Computed values

At the PET-OMat, by thermodynamic integration level, Y$_3$Sn in I$\bar{4}$ shows a melting point by a universal potential of 1045 K, a heat of fusion by a universal potential of 26.0 kJ/mol and a change of volume on melting by a universal potential of -0.2 %.